Calculated properties

[r2SCAN] Sn4Rh [P3_121, No. 152]: unit-cell volume (15 atoms) = 349.8 Å³
[r2SCAN] Ti3Mg2N5 [I4_1/a, No. 88]: unit-cell volume (Z = 16) = 1544 Å³, volume per atom = 9.650 Å³
[r2SCAN] Ni2MoTaTi2 [P4mm, No. 99]: volume of the conventional unit cell = 86.87 Å³, number of atoms in the cell = 6
[r2SCAN] SnRu2Co2Sc2Sb [P4mm, No. 99]: unit cell volume (8 atoms) = 123.8 Å³
[MACE-MPA-0 (machine-learned potential)] CaNi2AgZn2 [P-3m1]: volume of the conventional unit cell (6 atoms) = 102.7 Å³
[r2SCAN+rVV10] CuNbO3 [C2/m]: cell volume V (40 atoms) = 531.2 Å³
[EAM (force field)] Al12MoWTaZr [Pmm2, No. 25]: unit cell volume (Z = 1) = 273.8 Å³
[vdW-DF-C09] hexagonal cadmium(II) sulfide: volume of the conventional unit cell = 101.0 Å³, number of formula units Z = 2, volume per atom = 25.24 Å³
[SevenNet-l3i5+D3(BJ) (machine-learned potential)] Cd3SrO4 [R-3m, No. 166]: unit cell volume (hexagonal axes) = 339.1 Å³, number of atoms in the cell = 24
[r2SCAN+U+rVV10] Mn2Mg2AsBr5 [P-3m1, No. 164]: cell volume (20 atoms) = 508.8 Å³
[PBEsol] Al3GaO6 [R3]: cell volume V (hexagonal axes) = 265.4 Å³, number of formula units Z = 3
[r2SCAN+SOC] γ-TiAl [P4/mmm]: conventional cell volume (2 atoms) = 32.11 Å³
[PBEsol] PdLuSi [Fdd2, No. 43] (remark: doubtful: it relaxed to a cell whose proportions differ from the given one's by over 8%): cell volume = 451.4 Å³, number of formula units Z = 8
[PBEsol] Zr2FePt3 [R-3m]: conventional cell volume (hexagonal axes) = 294.5 Å³, number of atoms in the cell = 18
[r2SCAN] CsIrO4 [C2/c]: cell volume V = 479.3 Å³, number of atoms in the cell = 24
[vdW-DF3-opt1] AgF3 [R-3c] (remark: doubtful: it relaxed to a cell whose proportions differ from the given one's by over 8%): unit-cell volume (hexagonal axes, Z = 6) = 354.7 Å³, volume per atom = 14.78 Å³
[SOGGA] NbWO4 [Imm2, No. 44]: volume of the conventional unit cell (12 atoms) = 196.7 Å³
[r2SCAN] CsRbIn2O2 [Cm]: conventional cell volume = 320.3 Å³, number of atoms in the cell = 12, volume per atom = 26.69 Å³
[r2SCAN+rVV10] WPN3 [P-6m2]: volume of the unit cell (5 atoms) = 45.15 Å³
[PBEsol+U] Ba2HfOS3 [Immm]: unit cell volume = 328.6 Å³, number of formula units Z = 2
[revTPSS] NiAs-type CrSb [P63/mmc]: unit-cell volume (Z = 2) = 79.76 Å³
[PBEsol] orthorhombic barium dibromide [Pnma, No. 62]: cell volume V = 394.0 Å³, number of atoms in the cell = 12
[PBEsol] Ag3CuNb8 [I4mm, No. 107]: cell volume = 406.2 Å³, number of atoms in the cell = 24
[r2SCAN+rVV10] Sn2Al2O5 [P2_1, No. 4]: unit-cell volume (72 atoms) = 923.0 Å³, volume per atom = 12.82 Å³
[r2SCAN+D3(BJ)-ATM+SOC] Ir2Nb3Zr3 [Pmm2, No. 25]: cell volume (Z = 1) = 145.1 Å³
[r2SCAN+rVV10] WK4O4Te [Cm, No. 8]: volume of the conventional unit cell = 600.4 Å³, number of formula units Z = 2, volume per atom = 30.02 Å³
[r2SCAN] GaZnNO [Pmc2_1, No. 26]: volume of the conventional unit cell (8 atoms) = 93.72 Å³, volume per atom = 11.72 Å³
[r2SCAN] NiPd3Se4 [P42/m]: unit-cell volume (16 atoms) = 310.2 Å³, volume per atom = 19.39 Å³
[PBEsol] Zn2CdSeTe2 [I-4m2, No. 119]: cell volume (Z = 2) = 335.4 Å³
[r2SCAN+rVV10] CsHg2InCl4 [P1]: volume of the unit cell (8 atoms) = 256.0 Å³
[r2SCAN+rVV10] Bi2CsS4 [P-1, No. 2]: unit-cell volume (14 atoms) = 407.1 Å³
[r2SCAN] Al3GaP3As [R3m, No. 160]: conventional cell volume (hexagonal axes) = 505.1 Å³, number of formula units Z = 3, volume per atom = 21.05 Å³